Simulation summary

Measurements on the interface of GaSb with AlSb find a conduction band offset of 0.487 eV (AlSb's edge is the higher, 300 K). We ran r²SCAN+rVV10 with dielectric-dependent hybrid r²SCAN band edges on F-43m GaSb(110) on F-43m AlSb(110) (remark: this method missed its lab check) and found that its barrier height for electrons going from AlSb to GaSb is -0.57 eV.

Experimentally, the interface of ZnTe with CdSe (zincblende) has a conduction band offset of 1.22 eV (in size, film, type II alignment, x-ray photoelectron spectroscopy). We ran HSE on F-43m ZnTe(110) on F-43m CdSe(110) (remark: this method missed its lab check) and found that its barrier height for electrons going from CdSe to ZnTe is 1.54 eV.